DFT results

PBEsol+DMFT gives Ba2CuO4 (No. 139) (at the lattice parameters of Ba2AgO4) a Sommerfeld coefficient γ of 2.534 mJ/(mol K²).
r2SCAN meta-GGA gives FeIr (No. 221) an energy above the ground-state hull of 0.0 meV atom⁻¹, an E_coh of 6.09 eV/atom, an electronic density of states at the Fermi level N(E_F) of 0.24 per eV per atom, an unrenormalized Sommerfeld coefficient γ_0 of 1.14 mJ/(mol K²), a ρ of 15.41 g/cm³ and a SOC-corrected formation energy of -0.189 eV/atom.
r2SCAN meta-GGA predicts that Ru2VGa (No. 123) has an energy above the ground-state hull of 65 meV atom⁻¹, an E_coh of 5.51 eV/atom, an electronic density of states at the Fermi level N(E_F) of 0.47 per eV per atom, an unrenormalized Sommerfeld coefficient γ_0 of 4.40 mJ/(mol K²) and a ρ of 10.02 g/cm³.
r2SCAN meta-GGA predicts that Ca3GaSi3 (Imm2) has an energy above the ground-state hull of 15 meV atom⁻¹, an E_coh of 3.86 eV/atom, an electronic density of states at the Fermi level N(E_F) of 0.37 per eV per atom, an unrenormalized Sommerfeld coefficient γ_0 of 6.16 mJ/(mol K²) and a ρ of 2.84 g/cm³.
r2SCAN meta-GGA gives NaLa2IrO6 (P21/c) a C_v(50 K) of 40 J/(mol K), a C_v(100 K) of 94 J/(mol K), a C_v(200 K) of 167 J/(mol K), a C_v(298 K) of 202 J/(mol K), a C_v(600 K) of 235 J/(mol K) and a C_v(1000 K) of 244 J/(mol K).
r2SCAN meta-GGA gives La4C2N5 (C2/m) an energy above the ground-state hull of 40 meV atom⁻¹, an E_coh of 6.16 eV/atom, an electronic density of states at the Fermi level N(E_F) of 0.25 per eV per atom, an unrenormalized Sommerfeld coefficient γ_0 of 6.5 mJ/(mol K²) and a ρ of 6.75 g/cm³.
r2SCAN meta-GGA predicts that the compound Co2Al9 has a volume change relative to the constituent elements of -1.75 %, a formation energy (E_form) of -307 kJ/mol, a signed distance to the convex hull of competing phases (negative if stable) of -25 kJ/mol, a Young's modulus of 203 GPa, a bulk modulus B of 116 GPa and a shear modulus G of 84 GPa.
r2SCAN, harmonic gives KNa3WO5 (C2/m) a high-to-low edge ratio of the lowest-lying vibrational band gap at the r2SCAN level (1 if no gap opens) of 1.09, a zero-point energy (r2SCAN) of 58.2 meV atom⁻¹ and a r2SCAN vibrational entropy at 298 K of 234 J/(mol K).
r2SCAN+U predicts that ScV2O6 (No. 8) has a C_v(50 K) of 21.6 J/(mol K), a C_v(100 K) of 63.0 J/(mol K), a C_v(200 K) of 127.8 J/(mol K), a C_v(298 K) of 163.8 J/(mol K), a C_v(600 K) of 204.3 J/(mol K) and a C_v(1000 K) of 216.9 J/(mol K).
r2SCAN meta-GGA gives Pt4Cu3Ga (No. 139) an energy above the ground-state hull of 0.0 meV atom⁻¹, an E_coh of 5.02 eV/atom, an electronic density of states at the Fermi level N(E_F) of 0.37 per eV per atom, an unrenormalized Sommerfeld coefficient γ_0 of 6.88 mJ/(mol K²), a ρ of 15.8 g/cm³ and a SOC-corrected formation energy of -0.336 eV/atom.
r2SCAN meta-GGA predicts that Eu2Pt2In (No. 15) has an energy above the ground-state hull of 0.0 meV atom⁻¹, an E_coh of 4.63 eV/atom, an electronic density of states at the Fermi level N(E_F) of 0.65 per eV per atom, an unrenormalized Sommerfeld coefficient γ_0 of 7.60 mJ/(mol K²), a ρ of 11.29 g/cm³ and a SOC-corrected formation energy of -0.982 eV/atom.
r2SCAN meta-GGA predicts that Sr3Ta4O12 (No. 204) has an energy above the ground-state hull of 26 meV atom⁻¹, an E_coh of 6.98 eV/atom, an electronic density of states at the Fermi level N(E_F) of 0.18 per eV per atom, an unrenormalized Sommerfeld coefficient γ_0 of 8.2 mJ/(mol K²), a ρ of 7.68 g/cm³ and a SOC-corrected formation energy of -3.223 eV/atom.
r2SCAN+rVV10 predicts that Ti3TaSe8 (R-3m) has an energy above the ground-state hull of 8 meV atom⁻¹, an E_coh of 4.93 eV/atom, an electronic density of states at the Fermi level N(E_F) of 0.42 per eV per atom, an unrenormalized Sommerfeld coefficient γ_0 of 11.8 mJ/(mol K²), a ρ of 5.84 g/cm³ and a SOC-corrected formation energy of -1.206 eV/atom.
r2SCAN+rVV10 gives Ag2CdSnS4 (No. 31) a vibrational entropy at 50 K of 65.6 J/(mol K), a vibrational entropy at 100 K of 134.4 J/(mol K), a vibrational entropy at 200 K of 236.8 J/(mol K), a vibrational entropy at 298 K of 308.0 J/(mol K), a vibrational entropy at 600 K of 441.6 J/(mol K) and a vibrational entropy at 1000 K of 542.4 J/(mol K). As measured, Ag2CdSnS4 (phase not stated) has a standard entropy of 294.4 J/(mol K) (298 K).
PBEsol+DMFT predicts that LaPdPtGe2 (No. 119) (at the lattice parameters of CaPdPtGe2) has a Sommerfeld coefficient γ of 6.760 mJ/(mol K²).
r2SCAN meta-GGA gives V6Cr5Ru (No. 71) an energy above the ground-state hull of 32 meV atom⁻¹, an E_coh of 4.41 eV/atom, an electronic density of states at the Fermi level N(E_F) of 0.72 per eV per atom, an unrenormalized Sommerfeld coefficient γ_0 of 20.5 mJ/(mol K²) and a ρ of 7.19 g/cm³.